Ca2SbS (space group R-3m) was studied in r²SCAN+rVV10, where its colour CIELAB (L*) equals 65, its colour CIELAB (a*) equals 19, its colour CIELAB (b*) equals 31 and its colour CIELAB (C*) equals 36.
Na3SbS3 (space group P213) was studied in r²SCAN+rVV10, where its volume equals 22.6 Å³/atom.
Sr3MnN3 (space group P63/m, no. 176) ((0001)-plane biaxial strain: +1%) was studied in r2SCAN meta-GGA, where its volume equals 19.4 Å³/atom.
the MgS0.75Te0.25/Hg0.0625Cd0.9375S interface, coherently strained to (001)-oriented InP was studied in HSE06 with spin–orbit coupling, where its electron barrier from the first layer into the second equals -1.444 eV, its hole barrier from the first layer into the second equals 0.317 eV, its calculated first layer's gap equals 3.087 eV and its calculated second layer's gap equals 1.961 eV.